Computed values

Compound	Space group	System	Functional	Remark	net spin moment [μB per atom]	experiment
Y2Ag2Al	Immm	-	DFT-r2SCAN	-	0.09	-
Fe2AuO	Ima2	-	DFT-r2SCAN	-	1.73	-
ScSnH	P-6m2	-	DFT-r2SCAN	-	0.00	-
Cs3VS4	Pnma	-	DFT-r2SCAN	-	0.00	-
Co4N	Pm-3m	[111] axis strained by +2%, remaining dimensions unchanged	WC	-	1.25	-
BaAgF4	Cmcm	-	DFT-r2SCAN	-	0.00	-
Hf4SiB7	P-6m2	-	DFT-r2SCAN	-	0.00	-
Y2TiAl	P21/m	-	DFT-r2SCAN	-	0.06	-
Sr3Ru8O16	P-1	-	DFT-r2SCAN	the magnetic order is undecided	0.07	-
cubic BaSnO3	Pm-3m	-	r2SCANh	-	0.00	-
Mn5GaAl4	P4/mmm	-	DFT-r2SCAN	-	1.61	-
Li3TaO4	C2/m	-	DFT-PBEsol	-	0.00	-
MnRu2	Cmcm	-	DFT-r2SCAN	-	0.00	-
Na5RhTi2Se8	C2/m	-	r2SCAN+rVV10	-	0.00	-
TiNb3O2Cl7	C2/c	-	r2SCAN+U	-	0.08	-
Fe3P	I-4	-	DFT-r2SCAN	-	1.74	saturation moment per atom = 1.35 μB
AgGaS2	Fd-3m	-	DFT-r2SCAN	-	0.00	-
antiperovskite Fe4N	-	-	DFT-r2SCAN	-	2.18	saturation moment per atom = 1.8 μB
CeCoOSe2	C2/m	-	DFT-r2SCAN	-	0.00	-
Rb2KU2O7	Cmcm	-	r2SCAN+U	-	0.08	-
ZnPuO4	Pnc2	-	r2SCAN+U	-	0.33	-
TiFePd14	P4/mmm	-	DFT-r2SCAN	-	0.33	-
Fe4NiPd15	P4/mmm	-	DFT-r2SCAN	-	0.98	-
ZnNi(BO3)2	R-3	-	DFT-r2SCAN	-	0.00	-